{"compound": "GaZrHf", "space_group": "P6₃/mmc", "method": "a learned potential, harmonic, at constant volume, on a structure that the potential relaxed and DFT didn't", "harmonic phonon heat capacity at 298 K calculated with a machine-learned potential [J/(mol K)]": 71.7}
{"compound": "WMgCa₂O₆", "space_group": "R3", "method": "a learned potential, harmonic, at constant volume, on a structure that the potential relaxed and DFT didn't", "harmonic phonon heat capacity at 298 K calculated with a machine-learned potential [J/(mol K)]": 191}
{"compound": "HoO(OH)", "space_group": "Pmn21", "method": "a learned potential, harmonic, at constant volume, on a structure that the potential relaxed and DFT didn't", "harmonic phonon heat capacity at 298 K calculated with a machine-learned potential [J/(mol K)]": 69.2}
{"compound": "Nb₂CsO₅H", "space_group": "I4₁md", "method": "a learned potential, harmonic, at constant volume, on a structure that the potential relaxed and DFT didn't", "harmonic phonon heat capacity at 298 K calculated with a machine-learned potential [J/(mol K)]": 161.1}
{"compound": "Al₂Ca₃Ge₄O₁₄", "space_group": "P321", "method": "a learned potential, harmonic, at constant volume, on a structure that the potential relaxed and DFT didn't", "harmonic phonon heat capacity at 298 K calculated with a machine-learned potential [J/(mol K)]": 402}
{"compound": "PdCaN", "space_group": "P4/mmm", "method": "a learned potential, harmonic, at constant volume, on a structure that the potential relaxed and DFT didn't", "harmonic phonon heat capacity at 298 K calculated with a machine-learned potential [J/(mol K)]": 62.7}
{"compound": "YScO3", "space_group": "Pnma", "method": "a learned potential, harmonic, at constant volume, on a structure that the potential relaxed and DFT didn't", "harmonic phonon heat capacity at 298 K calculated with a machine-learned potential [J/(mol K)]": 96.5}
{"compound": "ZrSc₂As₂Se₂", "space_group": "P2₁/m", "method": "PET-MAD, harmonic, at constant volume, on a structure that the potential relaxed and DFT didn't", "harmonic phonon heat capacity at 298 K calculated with a machine-learned potential [J/(mol K)]": 165.2}
{"compound": "Co₂NiCuO₄", "space_group": "P2/m", "method": "a learned potential, harmonic, at constant volume, on a structure that the potential relaxed and DFT didn't", "harmonic phonon heat capacity at 298 K calculated with a machine-learned potential [J/(mol K)]": 164.0}
{"compound": "GdIrH2", "space_group": "Cmcm", "system": "element: H", "method": "a learned potential, harmonic, at constant volume, on a structure that the potential relaxed and DFT didn't", "harmonic phonon heat capacity at 298 K calculated with a machine-learned potential [J/(mol K)]": 56.4}
{"compound": "HfIrGe", "space_group": "Pnma", "system": "element: Ge", "method": "a learned potential, harmonic, at constant volume, on a structure that the potential relaxed and DFT didn't", "harmonic phonon heat capacity at 298 K calculated with a machine-learned potential [J/(mol K)]": 71.1}
{"compound": "LiBF₄", "space_group": "Imma", "method": "a learned potential, harmonic, at constant volume, on a structure that the potential relaxed and DFT didn't", "harmonic phonon heat capacity at 298 K calculated with a machine-learned potential [J/(mol K)]": 102.0}
{"compound": "ZnCa₂Si₃", "space_group": "Imm2", "method": "PET-OMAD, harmonic, at constant volume, on a structure that the potential relaxed and DFT didn't", "harmonic phonon heat capacity at 298 K calculated with a machine-learned potential [J/(mol K)]": 134.4}
{"compound": "TeO₃", "space_group": "R3̄c", "system": "element: Te", "method": "a learned potential, harmonic, at constant volume, on a structure that the potential relaxed and DFT didn't", "harmonic phonon heat capacity at 298 K calculated with a machine-learned potential [J/(mol K)]": 68.8}
{"compound": "LaCaCsTe₃", "space_group": "Cmcm", "system": "element: Cs", "method": "a learned potential, harmonic, at constant volume, on a structure that the potential relaxed and DFT didn't", "harmonic phonon heat capacity at 298 K calculated with a machine-learned potential [J/(mol K)]": 145.8}
{"compound": "RuTcTiSb", "space_group": "F4̄3m", "system": "element: Sb", "method": "a learned potential, harmonic, at constant volume, on a structure that the potential relaxed and DFT didn't", "harmonic phonon heat capacity at 298 K calculated with a machine-learned potential [J/(mol K)]": 92.0}
{"compound": "Pt₃PdLi₄H₄", "space_group": "P4/mmm", "system": "element: H", "method": "a learned potential, harmonic, at constant volume, on a structure that the potential relaxed and DFT didn't", "harmonic phonon heat capacity at 298 K calculated with a machine-learned potential [J/(mol K)]": 196}
{"compound": "GaRbH₂", "space_group": "Cmcm", "method": "a learned potential, harmonic, at constant volume, on a structure that the potential relaxed and DFT didn't", "harmonic phonon heat capacity at 298 K calculated with a machine-learned potential [J/(mol K)]": 65.2}
{"compound": "LiYPt2As2", "space_group": "P63/mmc", "system": "at: M", "method": "a learned potential, harmonic, at constant volume, on a structure that the potential relaxed and DFT didn't", "harmonic phonon heat capacity at 298 K calculated with a machine-learned potential [J/(mol K)]": 139.8}
{"compound": "CdErCsTe₃", "space_group": "Cmcm", "system": "element: Cs", "method": "a learned potential, harmonic, at constant volume, on a structure that the potential relaxed and DFT didn't", "harmonic phonon heat capacity at 298 K calculated with a machine-learned potential [J/(mol K)]": 147.0}
{"compound": "Ni₂Rb₂Cs₅F₁₁", "space_group": "I4mm", "method": "a learned potential, harmonic, at constant volume, on a structure that the potential relaxed and DFT didn't", "harmonic phonon heat capacity at 298 K calculated with a machine-learned potential [J/(mol K)]": 464}
{"compound": "Ca₂SiO₄", "space_group": "Pna2₁", "method": "a learned potential, harmonic, at constant volume, on a structure that the potential relaxed and DFT didn't", "harmonic phonon heat capacity at 298 K calculated with a machine-learned potential [J/(mol K)]": 124.6, "measured": "Ca2SiO4 (γ, Pnma): heat capacity = 30.27 cal/(mol K) (298 K)"}
{"compound": "VBeRbS₄", "space_group": "I4̄", "method": "a learned potential, harmonic, at constant volume, on a structure that the potential relaxed and DFT didn't", "harmonic phonon heat capacity at 298 K calculated with a machine-learned potential [J/(mol K)]": 148.4}
{"compound": "CsSbS₂", "space_group": "C2/c", "method": "a learned potential, harmonic, at constant volume, on a structure that the potential relaxed and DFT didn't", "harmonic phonon heat capacity at 298 K calculated with a machine-learned potential [J/(mol K)]": 94.0}
{"compound": "AlBi₄B₁₁S₂₄", "space_group": "P1", "method": "a learned potential, harmonic, at constant volume, on a structure that the potential relaxed and DFT didn't", "harmonic phonon heat capacity at 298 K calculated with a machine-learned potential [J/(mol K)]": 760}
{"compound": "SnTi₄C₃", "space_group": "R3̄m", "method": "PET-OMAD, harmonic, at constant volume, on a structure that the potential relaxed and DFT didn't", "harmonic phonon heat capacity at 298 K calculated with a machine-learned potential [J/(mol K)]": 149.6}
{"compound": "PbTlLi₂", "space_group": "Fm3̄m", "method": "PET-MAD, harmonic, at constant volume, on a structure that the potential relaxed and DFT didn't", "harmonic phonon heat capacity at 298 K calculated with a machine-learned potential [J/(mol K)]": 93.6}
{"compound": "CaCo4O5", "space_group": "Pbcn", "method": "a learned potential, harmonic, at constant volume, on a structure that the potential relaxed and DFT didn't", "harmonic phonon heat capacity at 298 K calculated with a machine-learned potential [J/(mol K)]": 200}
{"compound": "Au₄K₃", "space_group": "R3̄m", "method": "a learned potential, harmonic, at constant volume, on a structure that the potential relaxed and DFT didn't", "harmonic phonon heat capacity at 298 K calculated with a machine-learned potential [J/(mol K)]": 170.8}
{"compound": "In₈Co₁₆Zr₇Sc", "space_group": "Fm3̄m", "method": "a learned potential, harmonic, at constant volume, on a structure that the potential relaxed and DFT didn't", "harmonic phonon heat capacity at 298 K calculated with a machine-learned potential [J/(mol K)]": 752}
{"compound": "PtMg₂SrLi₂", "space_group": "P3̄m1", "system": "element: Sr", "method": "a learned potential, harmonic, at constant volume, on a structure that the potential relaxed and DFT didn't", "harmonic phonon heat capacity at 298 K calculated with a machine-learned potential [J/(mol K)]": 136.2}
{"compound": "ordered HoOBr₀.₆Cl₀.₄", "space_group": "P4/n", "method": "a learned potential, harmonic, at constant volume, on a structure that the potential relaxed and DFT didn't", "harmonic phonon heat capacity at 298 K calculated with a machine-learned potential [J/(mol K)]": 64.5}